Al3Ba3N5 in P2_13
functional: r2SCAN meta-GGA
total spin moment: 0.00 μB per formula unit

MoTaKO6 in Pm
functional: r2SCAN meta-GGA
total spin moment: 0.00 μB/formula unit

AuCs4I3 in Pm-3m
functional: DFT (PBE)
total spin moment: 0.00 μB per formula unit

Gd3MgO in R-3m
functional: HSE06 hybrid DFT
total magnetic moment: 0.00 μB/formula unit

ZnFe6Si in P2/m
functional: DFT-LDA
remark: another spin order may be lower
magnetic moment: 13.17 μB/formula unit

CsKUBr6 in F-43m
functional: HISS
remark: another spin order may be lower
net magnetic moment: 2.00 μB/formula unit

BeNaN in Pnma
functional: r²SCAN+rVV10
net moment: 0.00 μB/formula unit

Fe3Ga in Pm-3n
functional: r2SCAN meta-GGA
total spin moment: 7.59 μB per formula unit

Ti16SrBa15O48 in Imm2
functional: r²SCAN+rVV10
magnetic moment per formula unit: 0.00 μB

AlFe2Cr in F-43m
functional: DFT-LDA
remark: doubtful
magnetic moment: 2.76 μB per formula unit

NaNbO3 in C2/c
functional: r2SCAN meta-GGA
total spin moment: 0.00 μB per formula unit

CrSe in P6_3/mmc
functional: PBEsol+SOC
magnetic moment per formula unit: 3.29 μB

CaS3O10 in P2_1/c
functional: r2SCAN meta-GGA
net magnetic moment: 0.00 μB/formula unit

TiK2Se2S in C2/c
functional: r²SCAN+rVV10
total magnetization: 0.00 μB per formula unit

Na3Li12MgV15SiO48 in P1
functional: r2SCAN meta-GGA
total spin moment per formula unit: 0.00 μB

CoVTa in Amm2
functional: r2SCAN meta-GGA
magnetic moment: 0.00 μB per formula unit

LiAsO3 in R3c
functional: r²SCANh
net magnetic moment: 0.00 μB per formula unit

MnMo6Ti in I4/mmm
functional: r2SCAN meta-GGA
magnetic moment per formula unit: 1.45 μB

MnLiSb in P4/nmm
functional: DFT (PBE)
net moment: 0.00 μB/formula unit

Sn2AuK in I-42m
functional: r²SCAN+rVV10
net moment per formula unit: 0.00 μB

NiPd2Ag2 in P2/m
functional: SOGGA
remark: another spin order may be lower
magnetic moment: 0.69 μB/formula unit

Ga2ZnIr4Fe in P4/mmm
functional: DFT (PBEsol)
magnetic moment: 4.21 μB/formula unit

TiCr2Ag2Se6 in P-31m
functional: r2SCAN meta-GGA
remark: other calculations of this phase find no net moment
net moment per formula unit: 6.00 μB

antifluorite Li2S
functional: r²SCAN+rVV10
total spin moment per formula unit: 0.00 μB

francisite-type BiCu3O8Se2Br
functional: r²SCAN+rVV10
total magnetic moment: 3.0 μB/formula unit

Ac3LuTe6 in R-3c
functional: r²SCAN+rVV10
total spin moment per formula unit: 0.00 μB

filled skutterudite Ru4LaP12
functional: vdW-DF-cx
magnetic moment: 0.00 μB/formula unit

V2SiO4 in Fd-3m
functional: r²SCAN+U
net moment per formula unit: 0.00 μB

Fe17Sc2C3 in R-3m
functional: revTPSS
remark: another spin order may be lower
total magnetic moment: 32.94 μB per formula unit

AgGeSiTe4 in C2
functional: r²SCAN+rVV10
net magnetic moment: 0.00 μB per formula unit

EuF2 in Fm-3m
functional: BEEF-vdW
magnetic moment per formula unit: 7.00 μB

BeFeMgH6 in I-4
functional: r2SCAN meta-GGA
total magnetic moment per formula unit: 0.00 μB